1. Be3SeS2 (space group C2/m): LDA cell volume V 382.0 Å³, number of formula units Z 4
2. Ni3Pd2CuSn2 (space group Pm, monoclinic): PBEsol volume of the unit cell (Z = 1) 110.6 Å³
3. YScIn2N4 (space group P4/mmm, tetragonal): PET-OMAD-S (machine-learned potential) cell volume 102.0 Å³, number of formula units Z 1
4. Mo4AuGeC2 (space group P-6m2, hexagonal): PET-OMAD-S (machine-learned potential) unit cell volume (Z = 1) 106.5 Å³
5. HfGeN2O (space group I4mm): r2SCAN unit cell volume (Z = 2) 151.6 Å³
6. ordered Si0.5Ge0.5 (space group P63/mmc, hexagonal): PBE volume of the conventional unit cell 73.17 Å³, number of atoms in the cell 4, volume per atom 18.29 Å³
7. Sn4SSe7 (space group Pm, monoclinic): r2SCAN+D3(BJ)-ATM unit cell volume 314.1 Å³, number of formula units Z 1
8. ZrVN2 (space group R-3m, rhombohedral): PBEsol cell volume (hexagonal axes, 12 atoms) 121.4 Å³
9. BaAu2PAs (space group I4mm): PBEsol unit cell volume 217.4 Å³, number of atoms in the cell 10
10. gold (space group Fm-3m, cubic): SCAN+rVV10 cell volume 67.85 Å³, number of atoms in the cell 4, volume per atom 16.96 Å³
11. KAgSbCl6 (space group C2): r2SCAN volume of the unit cell (Z = 2) 550.1 Å³
12. TiNbMo2 (space group P2/m, monoclinic): MACE-MPA-0 (machine-learned potential) unit-cell volume 65.78 Å³, number of atoms in the cell 4
13. LiBiMgBr6 (space group P-31c, trigonal): r2SCAN+rVV10 volume of the unit cell (Z = 2) 509.6 Å³
14. CaNi4P3 (space group P4/mmm, tetragonal): r2SCAN volume of the conventional unit cell (Z = 1) 105.3 Å³
15. PtCu5 (space group P4/mmm, tetragonal): optPBE-vdW conventional cell volume 77.19 Å³, number of atoms in the cell 6
16. R-niobium pentoxide (space group C2/m, monoclinic): HSE06+D3(BJ) unit cell volume (Z = 2) 191.3 Å³